- SrZnAs2O7 (P21/c): r2SCAN mean electron effective mass 0.45 m_e
- CaSnB2S6 (R-3): r2SCAN mean electron effective mass 0.75 m_e
- orthorhombic TaSbV2O10 (Amm2): TASK mean electron effective mass 2.29 m_e
- orthorhombic Ba6ZrSe5S3 (Fmm2): r2SCAN mean electron effective mass 0.65 m_e
- rhombohedral Na3Ag3W2O6F6 (R-3): r2SCAN mean electron effective mass 2.40 m_e
- tetragonal Tl2CdSiS4 (I-42m): HSE06 mean electron effective mass 0.37 m_e
- monoclinic Sn2SSe3 (C2): r2SCAN mean electron effective mass 0.29 m_e
- scheelite lutetium niobate, +2.4% biaxial strain in the (001) plane: r2SCAN mean electron effective mass 2.26 m_e
- orthorhombic Ca2ScGaTe5 (Cmc21): r²SCAN+rVV10 mean electron effective mass 0.35 m_e
- monoclinic Cu2NiF6 (C2/c): r²SCAN+U mean electron effective mass 4.90 m_e
- CaCd3F4Cl4 (Pm): rVV10 mean electron effective mass 0.41 m_e
- orthorhombic SrCrO4 (strontium chromate) (Imma): r2SCAN mean electron effective mass 2.44 m_e
- orthorhombic La4FeO8 (Cmmm): r²SCAN+U mean electron effective mass 35.00 m_e
- Fe(NH3)2C2O4 (C2/c): r²SCAN+U+rVV10 mean electron effective mass 5.20 m_e
- Li2AgRhBr6 (R3): r2SCAN mean electron effective mass 1.60 m_e
- monoclinic P4S9 (tetraphosphorus nonasulfide) (P21/c), +2% uniaxial strain along [100], other dimensions held: r²SCAN+D4 (remark: doubtful) mean electron effective mass 1.78 m_e
- CaZn3F8 (Cm): r2SCAN mean electron effective mass 0.53 m_e
- tetragonal RbKNaTaSe4 (I-4): r2SCAN mean electron effective mass 1.16 m_e
- K2CdCl4 (C2/m): r²SCAN-L mean electron effective mass 0.48 m_e
- monoclinic Rb2LaBiTe2S2 (P2/m): LDA mean electron effective mass 0.22 m_e
- tetragonal Mg2SnGeP4 (I-4): r2SCAN mean electron effective mass 0.56 m_e
- monoclinic K3Pr2PmO6 (C2/m): r2SCAN mean electron effective mass 0.71 m_e
- rhombohedral KBiTe2 (R-3m): r²SCAN+rVV10 mean electron effective mass 0.19 m_e
- monoclinic Y3Sc2InN6 (C2/m): LDA (remark: doubtful) mean electron effective mass 0.30 m_e